crystal  symmetry  method  result
Mo3Nb5  P4/mmm  GGA-PBEsol  cell volume 132.7 Å³; number of formula units Z 1
rutile CoF2  -  GGA-PBE  cell volume 72.21 Å³; number of atoms in the cell 6